orthorhombic NaLuFeO3 in Cmcm
functional: r2SCAN+U
net magnetic moment: 0.00 μB per atom

face-centered cubic Pt(111)/tetragonal RbAgO(110) interface
functional: r2SCAN+rVV10
remark: this method failed a lab check: work of separation
work of separation: 0.858 J/m²

alpha-quartz SiO2 in P3221, electrons
functional: r2SCAN + spin-orbit coupling
Seebeck coefficient at 600 K (doping 1e+18 per cm³): -494 μV/K
Seebeck coefficient at 600 K (doping 1e+19 per cm³): -298 μV/K
Seebeck coefficient at 600 K (doping 1e+20 per cm³): -124 μV/K

tetragonal KBa2LaF8 in I-4m2
functional: DFT-r2SCAN
field gradient Vzz (K): -0.71 ×10²¹ V/m²
field gradient's asymmetry (K): 0.00
quadrupole coupling size (K): 1.03 MHz
highest NQR line (K): 0.515 MHz
field gradient Vzz (La): 0.57 ×10²¹ V/m²
field gradient's asymmetry (La): 0.00